First-principles data

r²SCAN with spin–orbit coupling run on Cs2PSe5 (P-1, No. 2), hole carriers finished: Seebeck coefficient at 900 K (doping 1e+18 per cm³) = 739 μV/K, Seebeck coefficient at 900 K (doping 1e+19 per cm³) = 542 μV/K, Seebeck coefficient at 900 K (doping 1e+20 per cm³) = 344 μV/K, Seebeck coefficient at 900 K (doping 1e+21 per cm³) = 152 μV/K
r²SCAN with spin–orbit coupling run on proustite (silver orthothioarsenite), CB electrons finished: Seebeck coefficient at 900 K (doping 1e+18 per cm³) = -698 μV/K, Seebeck coefficient at 900 K (doping 1e+19 per cm³) = -501 μV/K, Seebeck coefficient at 900 K (doping 1e+20 per cm³) = -306 μV/K, Seebeck coefficient at 900 K (doping 1e+21 per cm³) = -126 μV/K
HSE06 with spin–orbit coupling run on Ba2BiScO5 (Cmc2_1, No. 36), CB electrons finished: Seebeck coefficient at 900 K (doping 1e+18 per cm³) = -717 μV/K, Seebeck coefficient at 900 K (doping 1e+19 per cm³) = -518 μV/K, Seebeck coefficient at 900 K (doping 1e+20 per cm³) = -320 μV/K, Seebeck coefficient at 900 K (doping 1e+21 per cm³) = -121 μV/K
r²SCAN with spin–orbit coupling run on bismuth orthoarsenate (P2_1/c, No. 14), CB electrons finished: Seebeck coefficient at 900 K (doping 1e+18 per cm³) = -718 μV/K, Seebeck coefficient at 900 K (doping 1e+19 per cm³) = -520 μV/K, Seebeck coefficient at 900 K (doping 1e+20 per cm³) = -323 μV/K, Seebeck coefficient at 900 K (doping 1e+21 per cm³) = -136 μV/K
r²SCAN with spin–orbit coupling run on CsSr2Nb3O10 (P4/mmm, No. 123), CB electrons finished: Seebeck coefficient at 900 K (doping 1e+18 per cm³) = -530 μV/K, Seebeck coefficient at 900 K (doping 1e+19 per cm³) = -331 μV/K, Seebeck coefficient at 900 K (doping 1e+20 per cm³) = -138 μV/K
r²SCAN with spin–orbit coupling run on PdSnSe4 (C2/m, No. 12), CB electrons (remark: The undoped crystal's own electrons and holes change the coefficient by 10 μV/K or more up to 10¹⁹ per cm³ at 300 K, up to 10²⁰ at 600 K and up to 10²⁰ at 900 K, and the second set's often at heavier doping and lower temperature too. Those values hang on the gap, and on giving electrons and holes the same relaxation time. r2SCAN usually makes a gap too narrow. HSE06 gives these bands a gap of 0.32 eV) finished: Seebeck coefficient at 900 K (doping 1e+18 per cm³) = -16 μV/K, Seebeck coefficient at 900 K (doping 1e+19 per cm³) = -31 μV/K, Seebeck coefficient at 900 K (doping 1e+20 per cm³) = -155 μV/K, Seebeck coefficient at 900 K (doping 1e+21 per cm³) = -166 μV/K
r²SCAN with spin–orbit coupling run on Nb2NiSe2S4 (C2/m, No. 12), CB electrons (remark: The undoped crystal's own electrons and holes change the coefficient by 10 μV/K or more up to 10²¹ per cm³ at 300 K, up to 10²¹ at 600 K and up to 10²¹ at 900 K, and the second set's often at heavier doping and lower temperature too. Those values hang on the overlap, and on giving electrons and holes the same relaxation time. r2SCAN can close a real gap. HSE06 gives these bands no gap) finished: Seebeck coefficient at 900 K (doping 1e+18 per cm³) = -17 μV/K, Seebeck coefficient at 900 K (doping 1e+19 per cm³) = -16 μV/K, Seebeck coefficient at 900 K (doping 1e+20 per cm³) = -15 μV/K, Seebeck coefficient at 900 K (doping 1e+21 per cm³) = -5 μV/K
r²SCAN with spin–orbit coupling run on NH4Al(CO3)(OH)2 (Pnma), electrons finished: Seebeck coefficient at 900 K (doping 1e+18 per cm³) = -604 μV/K, Seebeck coefficient at 900 K (doping 1e+19 per cm³) = -407 μV/K, Seebeck coefficient at 900 K (doping 1e+20 per cm³) = -222 μV/K, Seebeck coefficient at 900 K (doping 1e+21 per cm³) = -90 μV/K
r²SCAN with spin–orbit coupling run on jeremejevite Al6(BO3)5F3, CB electrons finished: Seebeck coefficient at 900 K (doping 1e+18 per cm³) = -570 μV/K, Seebeck coefficient at 900 K (doping 1e+19 per cm³) = -372 μV/K, Seebeck coefficient at 900 K (doping 1e+20 per cm³) = -184 μV/K
r²SCAN with spin–orbit coupling run on hafnium tungstate (P-3m1, No. 164), hole carriers finished: Seebeck coefficient at 900 K (doping 1e+18 per cm³) = 884 μV/K, Seebeck coefficient at 900 K (doping 1e+19 per cm³) = 686 μV/K, Seebeck coefficient at 900 K (doping 1e+20 per cm³) = 488 μV/K, Seebeck coefficient at 900 K (doping 1e+21 per cm³) = 290 μV/K
HSE06 with spin–orbit coupling run on BaAgTeF (P4/nmm, No. 129), hole carriers finished: Seebeck coefficient at 900 K (doping 1e+18 per cm³) = 603 μV/K, Seebeck coefficient at 900 K (doping 1e+19 per cm³) = 405 μV/K, Seebeck coefficient at 900 K (doping 1e+20 per cm³) = 213 μV/K, Seebeck coefficient at 900 K (doping 1e+21 per cm³) = 83 μV/K
r²SCAN with spin–orbit coupling run on BaLaAgTe2Se (Cmcm, No. 63), CB electrons finished: Seebeck coefficient at 900 K (doping 1e+18 per cm³) = -581 μV/K, Seebeck coefficient at 900 K (doping 1e+19 per cm³) = -386 μV/K, Seebeck coefficient at 900 K (doping 1e+20 per cm³) = -198 μV/K, Seebeck coefficient at 900 K (doping 1e+21 per cm³) = -63 μV/K
r²SCAN with spin–orbit coupling run on Sr6Cu(CN2)2N3 (P2_1/c, No. 14), hole carriers (remark: The undoped crystal's own electrons and holes change the coefficient by 10 μV/K or more up to 10¹⁸ per cm³ at 900 K, and the second set's often at heavier doping and lower temperature too. Those values hang on the gap, and on giving electrons and holes the same relaxation time. r2SCAN usually makes a gap too narrow. HSE06 gives these bands a gap of 2.31 eV; The holes are so heavy that they may hop rather than move in bands, which the calculation assumes) finished: Seebeck coefficient at 900 K (doping 1e+18 per cm³) = 717 μV/K, Seebeck coefficient at 900 K (doping 1e+19 per cm³) = 611 μV/K, Seebeck coefficient at 900 K (doping 1e+20 per cm³) = 413 μV/K, Seebeck coefficient at 900 K (doping 1e+21 per cm³) = 210 μV/K
HSE06 with spin–orbit coupling run on antifluorite dimagnesium germanide (Fm-3m, No. 225), hole carriers finished: Seebeck coefficient at 900 K (doping 1e+18 per cm³) = -10 μV/K, Seebeck coefficient at 900 K (doping 1e+19 per cm³) = 245 μV/K, Seebeck coefficient at 900 K (doping 1e+20 per cm³) = 279 μV/K, Seebeck coefficient at 900 K (doping 1e+21 per cm³) = 118 μV/K
r²SCAN with spin–orbit coupling run on Mg5SeS4 (I4/mmm), electrons finished: Seebeck coefficient at 900 K (doping 1e+18 per cm³) = -596 μV/K, Seebeck coefficient at 900 K (doping 1e+19 per cm³) = -398 μV/K, Seebeck coefficient at 900 K (doping 1e+20 per cm³) = -209 μV/K, Seebeck coefficient at 900 K (doping 1e+21 per cm³) = -69 μV/K
HSE06 with spin–orbit coupling run on CdGa4Sb4Se (R3m, No. 160), hole carriers finished: Seebeck coefficient at 900 K (doping 1e+18 per cm³) = 345 μV/K, Seebeck coefficient at 900 K (doping 1e+19 per cm³) = 290 μV/K, Seebeck coefficient at 900 K (doping 1e+20 per cm³) = 144 μV/K
r²SCAN with spin–orbit coupling run on InAsTe3 (P2_1/m, No. 11), hole carriers (remark: The undoped crystal's own electrons and holes change the coefficient by 10 μV/K or more up to 10²⁰ per cm³ at 300 K, up to 10²¹ at 600 K and up to 10²¹ at 900 K, and the second set's often at heavier doping and lower temperature too. Those values, of which some even have their sign reversed, hang on the overlap, and on giving electrons and holes the same relaxation time. r2SCAN can close a real gap. HSE06 gives these bands a gap of 0.09 eV) finished: Seebeck coefficient at 900 K (doping 1e+18 per cm³) = -70 μV/K, Seebeck coefficient at 900 K (doping 1e+19 per cm³) = -66 μV/K, Seebeck coefficient at 900 K (doping 1e+20 per cm³) = -20 μV/K, Seebeck coefficient at 900 K (doping 1e+21 per cm³) = 120 μV/K
HSE06 with spin–orbit coupling run on ordered Ga0.875Al0.125As (F-43m, No. 216), CB electrons finished: Seebeck coefficient at 900 K (doping 1e+18 per cm³) = -409 μV/K, Seebeck coefficient at 900 K (doping 1e+19 per cm³) = -254 μV/K, Seebeck coefficient at 900 K (doping 1e+20 per cm³) = -179 μV/K
HSE06 with spin–orbit coupling run on MgHgCd2Se4 (I-42m, No. 121), hole carriers finished: Seebeck coefficient at 900 K (doping 1e+18 per cm³) = 688 μV/K, Seebeck coefficient at 900 K (doping 1e+19 per cm³) = 490 μV/K, Seebeck coefficient at 900 K (doping 1e+20 per cm³) = 297 μV/K, Seebeck coefficient at 900 K (doping 1e+21 per cm³) = 135 μV/K
r²SCAN with spin–orbit coupling run on YbMgNiH4 (P2_13, No. 198), hole carriers (remark: The undoped crystal's own electrons and holes change the coefficient by 10 μV/K or more up to 10²⁰ per cm³ at 300 K, up to 10²¹ at 600 K and up to 10²¹ at 900 K, and the second set's often at heavier doping and lower temperature too. Those values, of which some even have their sign reversed, hang on the gap, and on giving electrons and holes the same relaxation time. r2SCAN usually makes a gap too narrow. HSE06 gives these bands a gap of 1.86 eV; The holes are so heavy that they may hop rather than move in bands, which the calculation assumes) finished: Seebeck coefficient at 900 K (doping 1e+18 per cm³) = -235 μV/K, Seebeck coefficient at 900 K (doping 1e+19 per cm³) = -236 μV/K, Seebeck coefficient at 900 K (doping 1e+20 per cm³) = -240 μV/K, Seebeck coefficient at 900 K (doping 1e+21 per cm³) = -279 μV/K
HSE06 with spin–orbit coupling run on Se2O5 (P21/c), holes finished: Seebeck coefficient at 900 K (doping 1e+18 per cm³) = 760 μV/K, Seebeck coefficient at 900 K (doping 1e+19 per cm³) = 562 μV/K, Seebeck coefficient at 900 K (doping 1e+20 per cm³) = 364 μV/K, Seebeck coefficient at 900 K (doping 1e+21 per cm³) = 176 μV/K
r²SCAN with spin–orbit coupling run on ordered Ga0.2Al0.8Sb (Imm2, No. 44), CB electrons finished: Seebeck coefficient at 900 K (doping 1e+18 per cm³) = -654 μV/K, Seebeck coefficient at 900 K (doping 1e+19 per cm³) = -466 μV/K, Seebeck coefficient at 900 K (doping 1e+20 per cm³) = -276 μV/K, Seebeck coefficient at 900 K (doping 1e+21 per cm³) = -118 μV/K
HSE06 with spin–orbit coupling run on bismuth indate (Pcca, No. 54), CB electrons finished: Seebeck coefficient at 900 K (doping 1e+18 per cm³) = -504 μV/K, Seebeck coefficient at 900 K (doping 1e+19 per cm³) = -308 μV/K, Seebeck coefficient at 900 K (doping 1e+20 per cm³) = -134 μV/K
r²SCAN with spin–orbit coupling run on C2H9NO6P2 (P-1, No. 2), CB electrons finished: Seebeck coefficient at 900 K (doping 1e+18 per cm³) = -599 μV/K, Seebeck coefficient at 900 K (doping 1e+19 per cm³) = -401 μV/K, Seebeck coefficient at 900 K (doping 1e+20 per cm³) = -209 μV/K, Seebeck coefficient at 900 K (doping 1e+21 per cm³) = -64 μV/K